According to r2SCAN meta-GGA, Mg2CdSeS2 (Cmc21) has a one-dimensional √⟨u²⟩ for Cd at 0 K of 4.6 pm and a one-dimensional √⟨u²⟩ for Cd at room temperature of 12.9 pm.
According to r2SCAN meta-GGA, the indium gallium oxide InGaO3 (R-3) has a one-dimensional √⟨u²⟩ for O at 0 K of 5.2 pm, a one-dimensional √⟨u²⟩ for O at room temperature of 7.0 pm, a one-dimensional √⟨u²⟩ for Ga at 0 K of 3.5 pm, a one-dimensional √⟨u²⟩ for Ga at room temperature of 6.1 pm, a one-dimensional √⟨u²⟩ for In at 0 K of 3.2 pm and a one-dimensional √⟨u²⟩ for In at room temperature of 6.2 pm.